monoclinic C5H9NOS (P21/c) by r2SCAN+rVV10 → magnitude of the N quadrupole coupling constant 3.51 MHz, highest zero-field quadrupole resonance frequency of the N nuclei 2.90 MHz, S-site V_zz 20.8 ×10²¹ V/m², asymmetry parameter of the electric field gradient at S 0.55, magnitude of the S quadrupole coupling constant 34.9 MHz, highest zero-field quadrupole resonance frequency of the S nuclei 18.3 MHz
tetragonal Fr3Ca2I2Cl5 (I4/mmm) by r2SCAN+rVV10 → magnitude of the I quadrupole coupling constant 132 MHz, highest zero-field quadrupole resonance frequency of the I nuclei 39.7 MHz